First-principles data

Task: estimate the r²SCAN result for Ho2Cr2C3 [No. 12].
Answer: 5d-projected local density of states at the Fermi level per eV per holmium atom 0.28, 3d-projected local density of states at the Fermi level per eV per chromium atom 0.89 and 2p-projected local density of states at the Fermi level per eV per carbon atom 0.081

Task: estimate the r²SCAN result for ScHf5P6 [C2/m].
Answer: 3d-projected local density of states at the Fermi level per eV per scandium atom 0.48, 5d-projected local density of states at the Fermi level per eV per hafnium atom 0.60 and 3p-projected local density of states at the Fermi level per eV per phosphorus atom 0.11

Task: estimate the r²SCAN result for SrLaPt2 [No. 123].
Answer: 4d-projected local density of states at the Fermi level per eV per strontium atom 0.31, 5d-projected local density of states at the Fermi level per eV per lanthanum atom 0.58, 4f-projected local density of states at the Fermi level per eV per lanthanum atom 0.048 and 5d-projected local density of states at the Fermi level per eV per platinum atom 0.13

Task: estimate the r2SCAN+rVV10 result for HgIn4Se3 [No. 31].
Answer: 5d-projected local density of states at the Fermi level per eV per mercury atom 0.001, 5s-projected local density of states at the Fermi level per eV per indium atom 0.006, 5p-projected local density of states at the Fermi level per eV per indium atom 0.010 and 4p-projected local density of states at the Fermi level per eV per selenium atom 0.011

Q: What does r²SCAN give for Rh2Pt2Cu [C2/m]?
A: The 4d-projected local density of states at the Fermi level per eV per rhodium atom is 1.76, the 5d-projected local density of states at the Fermi level per eV per platinum atom is 0.94 and the 3d-projected local density of states at the Fermi level per eV per copper atom is 0.43.

Q: What does r²SCAN give for MgPd2In4 [No. 166]?
A: The 4d-projected local density of states at the Fermi level per eV per palladium atom is 0.17, the 5s-projected local density of states at the Fermi level per eV per indium atom is 0.075 and the 5p-projected local density of states at the Fermi level per eV per indium atom is 0.48.

Task: estimate the r²SCAN result for U [Cmcm].
Answer: 6d-projected local density of states at the Fermi level per eV per uranium atom 0.25 and 5f-projected local density of states at the Fermi level per eV per uranium atom 1.57

Task: estimate the r²SCAN result for CaSn4 [Cmcm].
Answer: 3d-projected local density of states at the Fermi level per eV per calcium atom 0.32, 5s-projected local density of states at the Fermi level per eV per tin atom 0.086 and 5p-projected local density of states at the Fermi level per eV per tin atom 0.41

Task: estimate the r²SCAN result for ZrVB4 [No. 191].
Answer: 4d-projected local density of states at the Fermi level per eV per zirconium atom 0.34, 3d-projected local density of states at the Fermi level per eV per vanadium atom 1.10 and 2p-projected local density of states at the Fermi level per eV per boron atom 0.081

Task: estimate the r²SCAN result for Pd16B3 [No. 15].
Answer: 4d-projected local density of states at the Fermi level per eV per palladium atom 0.29 and 2p-projected local density of states at the Fermi level per eV per boron atom 0.096

Q: What does r²SCAN give for CrIr3 [No. 221]?
A: The 3d-projected local density of states at the Fermi level per eV per chromium atom is 0.67 and the 5d-projected local density of states at the Fermi level per eV per iridium atom is 0.64.

Task: estimate the r²SCAN result for SrLaAg2 [No. 225].
Answer: 4d-projected local density of states at the Fermi level per eV per strontium atom 0.76, 5d-projected local density of states at the Fermi level per eV per lanthanum atom 1.20, 4f-projected local density of states at the Fermi level per eV per lanthanum atom 0.17 and 4d-projected local density of states at the Fermi level per eV per silver atom 0.053

Task: estimate the r²SCAN result for Pd2GaAl2 [No. 164].
Answer: 4d-projected local density of states at the Fermi level per eV per palladium atom 0.14, 4s-projected local density of states at the Fermi level per eV per gallium atom 0.047, 4p-projected local density of states at the Fermi level per eV per gallium atom 0.24 and 3p-projected local density of states at the Fermi level per eV per aluminum atom 0.20

Q: What does r²SCAN give for Sr2MgIr4Sb3 [No. 115]?
A: The 4d-projected local density of states at the Fermi level per eV per strontium atom is 0.55, the 5d-projected local density of states at the Fermi level per eV per iridium atom is 0.70, the 5s-projected local density of states at the Fermi level per eV per antimony atom is 0.029 and the 5p-projected local density of states at the Fermi level per eV per antimony atom is 0.60.

Q: What does r²SCAN give for Sr2AgGe2 [No. 12]?
A: The 4d-projected local density of states at the Fermi level per eV per strontium atom is 0.35, the 4d-projected local density of states at the Fermi level per eV per silver atom is 0.065, the 4s-projected local density of states at the Fermi level per eV per germanium atom is 0.009 and the 4p-projected local density of states at the Fermi level per eV per germanium atom is 0.55.

Q: What does r²SCAN give for ScHfW4 [No. 216]?
A: The 3d-projected local density of states at the Fermi level per eV per scandium atom is 0.66, the 5d-projected local density of states at the Fermi level per eV per hafnium atom is 0.93 and the 5d-projected local density of states at the Fermi level per eV per tungsten atom is 0.37.